Computed values

Cu2Al3 (P-3m1), (01-12) surface
functional: DFT (r2SCAN)
surface formation energy: 1.09 J/m^2

Cd2ZnAlSi2As5Se (P1), (1-10) surface
functional: DFT (r2SCAN)
surface formation energy: 0.55 J/m^2

Zr<sub>2</sub>Ir (312) (I4/mcm, #140)
functional: DFT (r2SCAN)
surface formation energy: 1.94 J/m^2

Rh3In3Ge4 (Im-3m), (211) surface
functional: DFT (r2SCAN)
surface formation energy: 1.06 J/m^2

NiPd<sub>2</sub>Zn (100) (I4/mmm, #139)
functional: DFT (r2SCAN)
surface formation energy: 1.57 J/m^2

Ca<sub>9</sub>Nb<sub>7</sub>O<sub>24</sub> (010) (P-1, #2)
functional: DFT (r2SCAN)
surface formation energy: 1.23 J/m^2

cristobalite-type PON (001) (I2<sub>1</sub>2<sub>1</sub>2<sub>1</sub>, #24)
functional: DFT (r2SCAN)
surface formation energy: 1.42 J/m^2

BaSr<sub>5</sub>O<sub>6</sub> (010) (C2/m, #12), t<sub>film</sub> = 5.5 Å
functional: rigid-ion Morse (force field)
surface formation energy: 1.14 J/m^2